Simulation summary

When rhombohedral Al₂(CN₂)₃ (#167) is calculated with HSE06, the calculated band gap is 4.18 eV.